CaV$_{2}$O$_{5}$ (Pmmn, #59) | r2SCAN+U | net magnetic moment μ: 0.00 μB per atom
AgInTe$_{2}$ (I$\bar{4}$2d, #122), hole carriers | r2SCAN+SOC (remark: The undoped crystal's own electrons and holes change the coefficient by 10 μV/K or more up to 10¹⁸ per cm³ at 600 K and up to 10¹⁹ at 900 K, and the second set's often at heavier doping and lower temperature too. Those values, of which some even have their sign reversed, hang on the gap, and on giving electrons and holes the same relaxation time. r2SCAN usually makes a gap too narrow. HSE06 gives these bands a gap of 0.79 eV) | Seebeck coefficient S at room temperature and doping concentration 1e+18 cm⁻³: 416 μV/K | Seebeck coefficient S at room temperature and doping concentration 1e+19 cm⁻³: 237 μV/K | Seebeck coefficient S at room temperature and doping concentration 1e+20 cm⁻³: 100 μV/K | Seebeck coefficient S at room temperature and doping concentration 1e+21 cm⁻³: 30 μV/K
Ir2AgRu4 (Imm2), on the lattice of Ni2AgRu4 | DFT-r2SCAN | electronic DOS in a window of about ±0.2 eV centered on the Fermi energy: 0.851 states/eV per atom
Sr$_{2}$GeN$_{2}$F$_{2}$ (P$\bar{3}$m1, #164) | DFT-r2SCAN | lowest optical phonon frequency at Γ (imaginary shown as negative): 69.13 cm-1 | average ε$_{∞}$: 3.074 | isotropically averaged refractive index n(λ → ∞): 1.753
MgZn3O4 (P21/m), neutral O vacancy (next to 6 Zn), 32-atom cell, from the pure elements | r2SCAN+D4 | E$_{f}$: 4.86 eV
Ce3CBi (Pm-3m) | DFT-r2SCAN | unscreened Drude ħω_p: 3.55 eV | lowest plasmon energy ħω_pl: 11.40 eV | absorptance averaged over the solar spectrum in the opaque limit: 53 % | visible transmittance T$_{vis}$ at a film thickness of 10 nm: 44 % | mean imaginary part of the interband dielectric function from 800 to 2500 nm: 24
AgInW$_{2}$O$_{8}$ (C2/c, #15) | DFT-r2SCAN | elastic modulus c$_{44}$: 56.4 GPa | elastic modulus c$_{55}$: 56.4 GPa | elastic modulus c$_{66}$: 29.1 GPa | elastic modulus c$_{15}$: -1.6 GPa | elastic modulus c$_{25}$: -14.4 GPa | elastic modulus c$_{35}$: 7.7 GPa
novgorodovaite (Ca$_{2}$(C$_{2}$O$_{4}$)Cl$_{2}$·2H$_{2}$O), electron carriers | HSE06+SOC | Seebeck coefficient S at T = 600 K and doping concentration 1e+18 cm⁻³: -746 μV/K | Seebeck coefficient S at T = 600 K and doping concentration 1e+19 cm⁻³: -547 μV/K | Seebeck coefficient S at T = 600 K and doping concentration 1e+20 cm⁻³: -349 μV/K | Seebeck coefficient S at T = 600 K and doping concentration 1e+21 cm⁻³: -151 μV/K
HgP$_{2}$ (P4$_{3}$2$_{1}$2, #96), substitutional Se impurity at the P site, site 8b, x/a = 0.02, y/b = 0.02, z/c = 0.63 | r2SCAN with HSE06 band edges | no-phonon line energy for hole trapping by the defect in charge state -1: 1.20 eV | Franck–Condon shift for hole capture at charge -1: 0.45 eV | mean phonon energy E$_{ph}$ for capture of a hole by the -1 charge state: 13 meV | lower limit of the Huang-Rhys parameter for hole capture at q = -1: 33.8 | classical hole capture barrier (q = -1): 0.31 eV | E$_{em}$ (radiative h⁺ capture, initial charge -1): 0.75 eV
La$_{5}$PtCu$_{2}$ (I4/mcm, #140) | DFT-r2SCAN | E$_{f}$: -0.38 eV/atom
SnGe$_{4}$ (Imma, #74), biaxially strained by +2.4% in the (100) plane | PET-OMat-S (machine-learned potential) (remark: without LO-TO splitting) | highest-frequency Γ mode without LO–TO splitting: 252 cm-1
NiAs-type BaO | DFT-r2SCAN | strong-absorption edge at α = 10 × 10⁴ cm⁻¹: 4.126 eV | R(589 nm): 13.33 % | n at 589 nm: 2.150 | extinction coefficient κ (λ = 589 nm): 0.000 | n at 193 nm: 2.283 | extinction coefficient κ (λ = 193 nm): 0.919 [experiment: BaO (Fm-3m): refractive index = 1.98 (at 589.3 nm, 293 K)]
AuPb (P2$_{1}$/m, #11) | DFT-r2SCAN | electronic DOS in a window of about ±0.2 eV centered on the Fermi energy: 0.398 states/eV per atom | average Fermi velocity: 10.12 10⁵ m/s
Ca2MnZn3Ge4 (P-4m2) | DFT-r2SCAN | ħω_p: 4.18 eV | RMS Fermi velocity: 9.01 ×10⁵ m/s | resistivity–mean free path product (ρλ): 29.5 ×10⁻¹⁶ Ω m² | lowest Drude plasma frequency: 0.53 eV | maximum plasma frequency: 5.10 eV | figure of merit ρλ along the optimal transport axis: 19.8 ×10⁻¹⁶ Ω m²
CaMgSnF$_{6}$ (P312, #149) | DFT-r2SCAN (remark: has imaginary modes) | optical dielectric constant: 2.49 | refractive index n: 1.58 | birefringence: 0.007 | sub-gap reflectivity R: 0.050 | electronic polarizability α$_{e}$: 10.7 Å³ per formula unit | ω$_{LO}$,max: 516 cm-1
Y$_{2}$Ag$_{2}$Te$_{3}$S (Cm, #8) | r2SCAN+rVV10 | CBM effective mass: 0.62 m_e
ZnInGaO$_{4}$ (R3m, #160), substitutional Bi impurity at the In site, in the growth environment that most promotes this defect | r2SCAN with HSE06 band edges (remark: further charges may be stable) | defect formation energy at the valence band maximum (q = +2): -2.39 eV | defect formation energy at the valence band maximum (q = +1): -0.97 eV | defect formation energy at the valence band maximum (q = 0): 0.66 eV
La$_{3}$ScSe$_{4}$O$_{4}$ (C2, #5) | DFT-r2SCAN | highest zone-center phonon frequency of the computed cell: 515.8 cm-1
Cs$_{2}$MnRhS$_{4}$ (C2/c, #15) | DFT-HSE06 | calculated minimum direct energy gap: 0.91 eV
orthorhombic Ag$_{2}$BaSnS$_{4}$(010) on cubic GaAs(111)A, lattice match 2 | r2SCAN+rVV10 with HSE06 band edges | valence band lineup (Ag$_{2}$BaSnS$_{4}$ measured from GaAs): 0.0889 eV | conduction band lineup (Ag$_{2}$BaSnS$_{4}$ measured from GaAs): 0.104 eV
Ba$_{8}$AgSn$_{2}$ (C2/m, #12) | DFT-r2SCAN | V$_{zz}$(Ag): 3.12 ×10²¹ V/m² | asymmetry parameter η of the Ag EFG tensor: 0.87 | V$_{zz}$(Sn): -3.92 ×10²¹ V/m² | asymmetry parameter η of the Sn EFG tensor: 0.85
SrPdPtIn$_{5}$ (Imm2, #44) | DFT-r2SCAN | number of electrons in occupied 5p states per In atom: 2.1 | indium 5p band centre (filled states only, Fermi level at zero): -3.25 eV
Sr$_{3}$MgGeN$_{4}$ (Pnna, #52), calculated at 300 K | DFT-r2SCAN | κ$_{ph}$ ∥ a: 4.0 W/m-K | lattice thermal conductivity along the b axis: 4.1 W/m-K | lattice thermal conductivity along [001]: 3.2 W/m-K
Nb$_{4}$CoSi (P4/mcc, #124), (1 1 0) surface, spin-paired calculation | DFT-r2SCAN | surface energy γ: 2.74 J m⁻²